Formula  Symmetry  System  Functional  Result
trigonal KBiCo2O6  P312  -  r²SCAN+rVV10  maximum zone-center phonon frequency without the nonanalytic correction 627 1/cm; position of the strongest Raman peak 505 1/cm; differential Raman cross-section per unit volume of the most intense peak above 50 cm⁻¹ 13773.5 10⁻⁹ per cm and steradian; total Raman dS/dΩ (non-LO modes with ω > 50 cm⁻¹) 21342.2 10⁻⁹ per cm and steradian; integrated intensity of the strongest Raman peak relative to the total above 50 cm⁻¹ (LO modes excluded) 65 %
orthorhombic BaAlH5  Pna2_1  -  HSE06  computed band gap 3.66 eV
tetragonal TaIrCu2  P4/mmm  -  PBEsol  B0 226 GPa
hexagonal NaBa2NCl2  P6_3/mmc  -  r²SCAN+rVV10  net magnetic moment μ 0.00 μ_B/atom
2H-SiGe  -  -  LDA  mean atomic volume 20.6 A^3/atom
Ni3BeGa2  P4/mmm  -  r2SCAN  shear modulus G 52 GPa; elastic modulus 142 GPa
ScGaAl2N4  I-4  -  PBEsol  softest optical mode frequency at q = 0 (negative if unstable) 226.7 1/cm; relative permittivity εr (electronic contribution, averaged over directions) 5.705; orientation-averaged phonon thermal conductivity at 300 K 46.93 W/(m K); κL perpendicular to c at 300 K 48.43 W/(m K); c-axis κ_lat at 300 K 43.92 W/(m K); isotopically pure lattice thermal conductivity κ_pure at 300 K, averaged over x, y and z 47.97 W/(m K)
cubic La2YbO4  Fd-3m  -  r2SCAN  E_form -3.39 eV per atom
hexagonal BeTiN2  P6_3mc  -  r²SCANh  E_form -1.45 eV per atom
tetragonal Mg3ZnO4  I4/mmm  +1.2% biaxial strain parallel to (001)  PBEsol  Voigt–Reuss–Hill shear modulus 104.1 GPa; aggregate Young's modulus Y (VRH) 255.2 GPa; elastic stiffness constant C11 245.4 GPa; elastic stiffness constant C12 94.25 GPa; elastic stiffness constant C13 107.5 GPa
tetragonal Ta4WReTe2  P4mm  -  r²SCAN+rVV10  E_form -0.18 eV per atom
hexagonal CaCo3B2  P6/mmm  -  PBE  E_form -0.31 eV per atom